{"formula": "MoRuFe2", "sg": "P4/mmm", "xc": "PBEsol", "remark": "not the ground state", "volumetric mass density [g/cm3]": 10.51, "nearest-neighbor distance averaged over all atoms [Å]": 2.581, "length of lattice vector a [Å]": 3.663, "unit-cell parameter c [Å]": 3.637, "⟨d⟩ from the Mo site to its 12 NNs [Å]": 2.584}
{"formula": "rock-salt calcium monotelluride", "case": "-1.2% biaxial strain in the (001) plane", "xc": "PBEsol", "volumetric mass density [g/cm3]": 4.548, "nearest-neighbor distance averaged over all atoms [Å]": 3.112, "minimum first-shell coordination distance d_min of Te [Å]": 3.112, "maximum first-shell Te–neighbour separation r_max [Å]": 3.161, "strain component in the direction normal to (001) [%]": 0.356, "experiment": "unstrained CaTe (B1, Fm-3m): density 4.33 g/cm³"}
{"formula": "BaCuAuGe2", "sg": "I-4m2", "xc": "r²SCAN", "volumetric mass density [g/cm3]": 8.39}
{"formula": "Ta4N5", "sg": "I4/m", "xc": "r²SCAN", "volumetric mass density [g/cm3]": 13.12, "E_hull (compound itself excluded from the hull) [meV per atom]": 50, "crystal binding energy relative to isolated atoms [eV/atom]": 7.43, "total DOS at the Fermi energy [per eV per atom]": 0.16}
{"formula": "Zr10Si3Sb3", "sg": "P-62m", "xc": "r²SCAN", "volumetric mass density [g/cm3]": 6.76, "E_hull (compound itself excluded from the hull) [meV per atom]": 83, "crystal binding energy relative to isolated atoms [eV/atom]": 5.69, "total DOS at the Fermi energy [per eV per atom]": 0.55}
{"formula": "amorphous In73Si27 oxide", "xc": "r²SCAN+rVV10", "remark": "a learned potential made the glass", "specific mass [g/cm3]": 5.75}
{"formula": "ordered Sn0.8Ge0.2S", "sg": "I4", "xc": "r²SCAN", "volumetric mass density [g/cm3]": 4.86}
{"formula": "Li3Sc5Se8", "sg": "R-3m", "xc": "r²SCAN", "volumetric mass density [g/cm3]": 4.49, "E_hull (compound itself excluded from the hull) [meV per atom]": -5, "crystal binding energy relative to isolated atoms [eV/atom]": 4.66, "total DOS at the Fermi energy [per eV per atom]": 0.30}
{"formula": "CuAuGeSe3", "sg": "P4/nmm", "xc": "r²SCAN+rVV10", "volumetric mass density [g/cm3]": 7.65, "E_hull (compound itself excluded from the hull) [meV per atom]": 147, "crystal binding energy relative to isolated atoms [eV/atom]": 3.45, "total DOS at the Fermi energy [per eV per atom]": 0.34}
{"formula": "Cu2PtGe", "sg": "P4/mmm", "case": "no spin", "xc": "r²SCAN", "volumetric mass density [g/cm3]": 12.25, "crystal binding energy relative to isolated atoms [eV/atom]": 4.46, "total DOS at the Fermi energy [per eV per atom]": 0.411}
{"formula": "Ti5Mo4Cu", "sg": "P4/mmm", "xc": "r²SCAN", "volumetric mass density [g/cm3]": 7.350, "nearest-neighbor distance averaged over all atoms [Å]": 2.703, "length of lattice vector a [Å]": 3.167, "unit-cell parameter c [Å]": 15.46, "⟨d⟩ from the Cu site to its 8 NNs [Å]": 2.721}
{"formula": "HfTi3RhIr3GeSb3", "sg": "R3m", "xc": "r²SCAN", "volumetric mass density [g/cm3]": 10.40, "E_hull (compound itself excluded from the hull) [meV per atom]": 57, "crystal binding energy relative to isolated atoms [eV/atom]": 5.78, "total DOS at the Fermi energy [per eV per atom]": 0.49}
{"formula": "Sn3Hg3Se2Te4", "sg": "C2/m", "case": "C2/m order with 50% unlike pairs", "xc": "r²SCAN", "volumetric mass density [g/cm3]": 7.728, "nearest-neighbor distance averaged over all atoms [Å]": 2.841, "length of lattice vector a [Å]": 22.50, "lattice parameter b [Å]": 4.359, "unit-cell parameter c [Å]": 7.441, "β angle of the conventional unit cell [°]": 106.8}
{"formula": "aluminium monosulfide (AlS)", "sg": "C2/m", "xc": "r²SCAN", "volumetric mass density [g/cm3]": 2.11, "E_hull (compound itself excluded from the hull) [meV per atom]": 57, "crystal binding energy relative to isolated atoms [eV/atom]": 4.25}
{"formula": "a-Hf0.51Ta0.36Al0.13O2.115", "xc": "r²SCAN+rVV10", "remark": "a learned potential made the glass", "gravimetric density [g/cm3]": 8.153, "Young's modulus (Y) [GPa]": 121, "average coordination number of the cations": 5.98, "average bond distance [Å]": 2.035, "per-atom formation energy [eV/atom]": -3.38}
{"formula": "Ta5VC3", "sg": "P31m", "xc": "r²SCAN", "volumetric mass density [g/cm3]": 13.69, "E_hull (compound itself excluded from the hull) [meV per atom]": 31, "crystal binding energy relative to isolated atoms [eV/atom]": 8.12, "total DOS at the Fermi energy [per eV per atom]": 0.25}
{"formula": "CaAgCuCl4", "sg": "P21", "xc": "r²SCAN", "volumetric mass density [g/cm3]": 3.48, "E_hull (compound itself excluded from the hull) [meV per atom]": 28, "crystal binding energy relative to isolated atoms [eV/atom]": 3.51}
{"formula": "IrPd2Pt6", "sg": "C2/m", "xc": "r²SCAN", "volumetric mass density [g/cm3]": 19.3}
{"formula": "MnTi4O10", "sg": "I41/a", "xc": "r²SCAN", "volumetric mass density [g/cm3]": 4.04, "E_hull (compound itself excluded from the hull) [meV per atom]": 26, "crystal binding energy relative to isolated atoms [eV/atom]": 6.39}
{"formula": "calcium dioxide (CaO2)", "sg": "P42/mnm", "xc": "r²SCAN", "volumetric mass density [g/cm3]": 3.09, "crystal binding energy relative to isolated atoms [eV/atom]": 4.61, "experiment": "CaO2 (I4/mmm): density 3.23 g/cm³"}
{"formula": "BiTe2", "sg": "P-1", "case": "no spin", "xc": "r²SCAN+rVV10", "volumetric mass density [g/cm3]": 7.41, "crystal binding energy relative to isolated atoms [eV/atom]": 2.71}
{"formula": "tribarium silicate (Ba3SiO5)", "sg": "I4/mcm", "xc": "r²SCAN", "volumetric mass density [g/cm3]": 5.75, "E_hull (compound itself excluded from the hull) [meV per atom]": -5, "crystal binding energy relative to isolated atoms [eV/atom]": 5.93}
{"formula": "BaSrCe2O6", "sg": "Pmc21", "xc": "r²SCAN", "volumetric mass density [g/cm3]": 6.03, "E_hull (compound itself excluded from the hull) [meV per atom]": 18, "crystal binding energy relative to isolated atoms [eV/atom]": 6.30}
{"formula": "Ti2MoTe2S4", "sg": "P21/m", "xc": "r²SCAN+rVV10", "volumetric mass density [g/cm3]": 4.92, "E_hull (compound itself excluded from the hull) [meV per atom]": 45, "crystal binding energy relative to isolated atoms [eV/atom]": 4.78, "total DOS at the Fermi energy [per eV per atom]": 0.21}
{"formula": "3R-niobium(IV) sulfide", "xc": "r²SCAN+D3(BJ)", "volumetric mass density [g/cm3]": 4.474, "nearest-neighbor distance averaged over all atoms [Å]": 2.472, "length of lattice vector a [Å]": 3.332, "unit-cell parameter c [Å]": 18.18, "mean bond length at the Nb site for 6-fold coordination [Å]": 2.472, "experiment": "density 4.4 g/cm³ (rhombohedral, 298 K), a = 3.34, c = 17.86 Å"}
{"formula": "ZnWN2", "sg": "P63mc", "xc": "r²SCAN", "volumetric mass density [g/cm3]": 10.96, "E_hull (compound itself excluded from the hull) [meV per atom]": 26, "crystal binding energy relative to isolated atoms [eV/atom]": 5.18}
{"formula": "Ba4Sn11RuO16", "sg": "P1", "xc": "r²SCAN", "volumetric mass density [g/cm3]": 5.88, "E_hull (compound itself excluded from the hull) [meV per atom]": 176, "crystal binding energy relative to isolated atoms [eV/atom]": 4.73}
{"formula": "Tc3NiPd2", "sg": "P63/mmc", "xc": "r²SCAN", "volumetric mass density [g/cm3]": 11.36, "E_hull (compound itself excluded from the hull) [meV per atom]": 80, "crystal binding energy relative to isolated atoms [eV/atom]": 5.29, "total DOS at the Fermi energy [per eV per atom]": 0.77}
{"formula": "wurtzite MgS", "sg": "P63mc", "xc": "r²SCAN+rVV10", "volumetric mass density [g/cm3]": 2.08, "E_hull (compound itself excluded from the hull) [meV per atom]": 49, "crystal binding energy relative to isolated atoms [eV/atom]": 4.10, "experiment": "MgS (Fm-3m): density 2.68 g/cm³ (pycnometry), cohesive energy 185 kcal/mol, or 4.01 eV per atom (298 K)"}
{"formula": "amorphous Ge28Ga7Te65", "xc": "a learned potential", "specific mass [g/cm3]": 5.326, "atomic density [atoms/nm³]": 29.653, "mean coordination number": 2.829}
{"formula": "Na3PtAg2Sn3", "sg": "Pnma", "xc": "r²SCAN", "volumetric mass density [g/cm3]": 6.70, "E_hull (compound itself excluded from the hull) [meV per atom]": 29, "crystal binding energy relative to isolated atoms [eV/atom]": 2.98, "total DOS at the Fermi energy [per eV per atom]": 0.32}
{"formula": "CdZn2MnN16H32Cl8", "sg": "P2/m", "xc": "r²SCAN+rVV10", "volumetric mass density [g/cm3]": 2.44, "E_hull (compound itself excluded from the hull) [meV per atom]": 150, "crystal binding energy relative to isolated atoms [eV/atom]": 3.32}